{"compound": "orthorhombic WSi2O7", "space_group": "Pmma", "method": "r2SCAN", "density [g cm⁻³]": 3.75, "E_compound − E_competing phases [meV per atom]": 45, "cohesive energy (E_coh) [eV atom⁻¹]": 6.41}
{"compound": "non-crystalline Si35.3La6.7O12.2N45.8", "method": "r2SCAN+rVV10", "remark": "a learned potential made the glass", "density [g cm⁻³]": 3.729, "Young modulus [GPa]": 168.107, "average cation coordination number": 4.475, "mean bond length [Å]": 1.943, "energy of formation ΔE_f [eV atom⁻¹]": -1.574}
{"compound": "trigonal TiPtS3Te", "space_group": "P3m1", "method": "r2SCAN+rVV10", "density [g cm⁻³]": 6.019, "avg. NN distance r_NN [Å]": 2.458, "unit-cell parameter a [Å]": 3.555, "c-axis length [Å]": 11.76, "average distance from the Ti site to its 3 nearest neighbors [Å]": 2.395}
{"compound": "La3InO6", "space_group": "Ia-3", "method": "r2SCAN", "density [g cm⁻³]": 6.12, "E_compound − E_competing phases [meV per atom]": 104, "cohesive energy (E_coh) [eV atom⁻¹]": 6.25}
{"compound": "triclinic In4TeSeS2", "space_group": "P1", "method": "HSE06+D3", "density [g cm⁻³]": 4.980, "avg. NN distance r_NN [Å]": 2.586, "unit-cell parameter a [Å]": 8.024, "cell length b [Å]": 8.029, "c-axis length [Å]": 9.119}
{"compound": "amorphous Si₀.₆₈Ca₀.₂₅Zr₀.₀₇O₁.₆₂₂N₀.₀₈₅", "method": "r2SCAN+rVV10", "remark": "a learned potential made the glass", "density [g cm⁻³]": 2.77}
{"compound": "amorphous Si51Al49 oxynitride with 21% N", "method": "a learned potential", "density [g cm⁻³]": 2.712, "total atom concentration [atoms/nm³]": 80.852, "average cation coordination number": 4.147}
{"compound": "non-crystalline GeTeS (atomic ratio Ge:Te:S = 8:60:32)", "method": "r2SCAN+rVV10", "remark": "a learned potential made the glass", "density [g cm⁻³]": 4.72}
{"compound": "K2CuGaAs2", "space_group": "Ibam", "method": "r2SCAN+rVV10", "density [g cm⁻³]": 3.89, "E_compound − E_competing phases [meV per atom]": 68, "cohesive energy (E_coh) [eV atom⁻¹]": 2.96}
{"compound": "rhombohedral NaCs4NBr2", "space_group": "R-3m", "method": "r2SCAN", "density [g cm⁻³]": 3.954, "avg. NN distance r_NN [Å]": 3.196, "unit-cell parameter a [Å]": 5.295, "c-axis length [Å]": 37.79, "average Cs-site bond length (first coordination sphere) [Å]": 3.336}
{"compound": "tetragonal Au2HgZn2", "space_group": "I4/mmm", "method": "r2SCAN+rVV10", "density [g cm⁻³]": 14.23, "E_compound − E_competing phases [meV per atom]": 86, "cohesive energy (E_coh) [eV atom⁻¹]": 2.44, "electronic density of states at the Fermi level N(E_F) [per eV per atom]": 0.30}
{"compound": "trigonal CsNaSn2Sb2", "space_group": "P3m1", "method": "r2SCAN+rVV10", "density [g cm⁻³]": 4.93, "E_compound − E_competing phases [meV per atom]": 9, "cohesive energy (E_coh) [eV atom⁻¹]": 2.78}
{"compound": "orthorhombic TiNiGe", "space_group": "Pnma", "method": "r2SCAN", "density [g cm⁻³]": 7.23, "E_compound − E_competing phases [meV per atom]": 48, "cohesive energy (E_coh) [eV atom⁻¹]": 5.11, "electronic density of states at the Fermi level N(E_F) [per eV per atom]": 0.12, "lab value": "density = 7.11 g/cm³ (NiTiSi type, 293 K, X-ray density, X-ray diffraction)"}
{"compound": "BaSm2PtO5", "space_group": "P4/mbm", "method": "r2SCAN", "density [g cm⁻³]": 8.94, "E_compound − E_competing phases [meV per atom]": -32}
{"compound": "trigonal RbAl(SO4)2 (aluminum rubidium sulfate)", "space_group": "P-3m1", "method": "r2SCAN", "density [g cm⁻³]": 2.93}
{"compound": "orthorhombic Pd3B2", "space_group": "Pbcn", "system": "ISPIN = 1", "method": "r2SCAN", "density [g cm⁻³]": 9.48, "cohesive energy (E_coh) [eV atom⁻¹]": 5.02, "electronic density of states at the Fermi level N(E_F) [per eV per atom]": 0.232}